C13H13BrN2O2 (P21) by r²SCAN+rVV10 shifted to the HSE06 gap → photon energy hν at the 1 per micron onset of direct absorption 4.81 eV, calculated energy difference ΔE (absorption onset minus band gap) 0.13 eV, photon energy hν at the 10 per micron onset of direct absorption 5.10 eV, direct contribution to the absorption coefficient at 589 nm 0.00 per μm, ideal solar cell efficiency for a 0.5 μm thick absorber with direct absorption only 0.0 %
Fe-Pt compound Fe3Pt7 (C2/m) by r2SCAN meta-GGA → density of states at the Fermi level with spin-orbit coupling 0.57 per eV per atom, cohesive energy including spin-orbit coupling 5.23 eV/atom
Li2ThSnSe4 (P2/m), -3% biaxial strain in the (001) plane by r2SCAN meta-GGA → minimum optical phonon frequency ω_min at the Γ point (imaginary modes negative) 34.68 cm^-1
Hf3NiRhAuAl3 (P-6) by r2SCAN meta-GGA → product of resistivity and electron mean free path along the least favourable axis 391 ×10⁻¹⁶ Ω m²
Ca3In2O6 (calcium indium oxide) (Pmc21), Fe(In) defect by r²SCAN, against HSE06's band edges → defect donor level below the conduction band edge 2.58 eV, trap depth of the deepest defect level, relative to the nearest band edge 1.22 eV, acceptor energy level E_A measured from the top of the valence band 3.09 eV
MoGeO2 (R-3m) by r2SCAN meta-GGA → mean atomic volume 11.8 Å³ per atom
wurtzite beryllium oxide (P63mc), F(O)–F(O) pair by HSE06 hybrid DFT (remark: F_O–F_O(-3) may not be converged) → net magnetic moment of the defect with charge -3 1 μ_B
magnesium oxide, Ga(Mg)–H(i) pair by HSE06 hybrid DFT → net magnetic moment of the defect with charge +2 0 μ_B, net magnetic moment of the defect with charge 0 0 μ_B, net magnetic moment of the defect with charge -2 0 μ_B
Ba2ScO3F (I4mm), Ba on Sc's site by r²SCAN with HSE06 band edges (remark: further charges may be stable) → ZPL energy for electron capture by the 0 charge state 3.68 eV, relaxation energy for electron capture in charge state 0 0.72 eV, mean phonon energy ħω for electron capture at q = 0 48 meV, Huang–Rhys factor S (lower bound, electron capture, q = 0) 15.2, classical CC-diagram barrier to nonradiative electron trapping by a defect of charge 0 3.05 eV, emission peak energy for radiative electron capture in charge state 0 2.96 eV
Ti2Cr3Si (titanium chromium silicide) (P63/mmc) by r2SCAN meta-GGA → density of states at the Fermi energy 0.89 per eV per atom
Mo-Rh-Cu compound Mo2RhCu (Pmmm) by DFT-LDA → electronic density of states near the Fermi level (within about 0.2 eV) 0.676 states/eV per atom, average Fermi velocity 4.478 10⁵ m/s
Rb3LiZn2F9 (rubidium lithium zinc fluoride) (P-3m1) by r2SCAN meta-GGA → density of states at the Fermi energy 0.20 per eV per atom